According to LDA, KCN (Pmmn) has a volume of the conventional unit cell of 120.6 Å³ and a number of atoms in the cell of 6.

At the GGA-PBEsol level, Al1 O4 Ta1 (Cmc21) shows a unit cell volume (Z = 4) of 284.6 Å³.

At the r²SCAN level, Mn1 Na1 Nd1 O6 W1 (P21) shows a unit cell volume (20 atoms) of 244.4 Å³.

At the r²SCAN level, Hf2 Pd1 Ru1 Sb2 (I-42d) shows a unit cell volume of 499.7 Å³, a number of atoms in the cell of 24 and a volume per atom of 20.82 Å³.

At the r²SCAN+rVV10 level, C16H12Br2CuN2O2 (P-1) shows a unit cell volume of 738.5 Å³ and a number of atoms in the cell of 70.

At the GGA-PBEsol level, Nb1 O6 Sr2 Ti1 (P4/mmm) shows a unit cell volume (10 atoms) of 124.2 Å³.

According to r²SCAN, O1 S2 Sr3 (P-3m1) has a unit cell volume (6 atoms) of 142.5 Å³.

At the vdW-DF2 level, F1 O5 Pb1 Se1 V1 (Pbca) shows a volume of the unit cell of 1127 Å³ and a number of formula units Z of 8.

At the r²SCAN+U level, Cr3 La1 O6 (R-3) shows a unit cell volume (hexagonal axes) of 665.4 Å³ and a number of formula units Z of 6.

According to r²SCAN, Zn3 Zr1 (Fm-3m) has a unit cell volume (Z = 4) of 255.4 Å³.

At the r²SCAN level, Na2 Pt9 Tl8 (P6/mmm) shows a unit cell volume (19 atoms) of 394.6 Å³.

According to LDA, As4 Bi1 Ga4 In1 (Imm2) has a cell volume (Z = 2) of 503.4 Å³ and a volume per atom of 25.17 Å³.